Simulation summary

We ran r2SCAN with HSE06 band edges on N-site C (C_N) in Be2PN3 (space group #36) (Wyckoff position 4a at (0, 0.35, 0.86), chemical potentials most favourable to the defect) and found that its formation energy at the VBM for charge state +1 is 1.59 eV, its formation energy at the VBM for charge state 0 is 2.16 eV and its formation energy at the VBM for charge state -1 is 4.04 eV.